When K3Tm2SbTe6 in C2/m is calculated with r2SCAN+rVV10 shifted to the HSE06 gap (remark: 4f levels left out), the calculated excess of the optical onset over the energy gap is 0.10 eV, the energy at which direct absorption first reaches 10 per micrometre is 2.63 eV, the direct-transition absorption coefficient α(589 nm) is 0.00 per μm and the η_max of an ideal 0.5 μm thick solar cell (direct transitions only) is 9.9 %.
We ran r2SCAN+rVV10 on Na2BiSnCl8 in P2/m and found that its energy above hull (E_hull) is 82 meV/atom, its cohesive energy E_c is 3.03 eV/atom, its ρ is 3.37 g/cm^3 and its energy of formation including the spin-orbit interaction is -1.424 eV/atom.
We ran r2SCAN+U on CoCrZrO5 in P-1 and found that its net magnetic moment μ is 0.25 Bohr magnetons per atom.
We ran r2SCAN+U on Tl2Co3ScF12 in C2/m and found that its V_zz(Tl) is 5.31 ×10²¹ V/m², its Tl quadrupolar asymmetry parameter η_Q is 0.10, its V_zz(Sc) is -1.39 ×10²¹ V/m², its Sc quadrupolar asymmetry parameter η_Q is 0.07, its magnitude of C_Q(Sc) is 7.40 MHz and its maximum scandium nuclear quadrupole resonance (NQR) frequency is 1.58 MHz.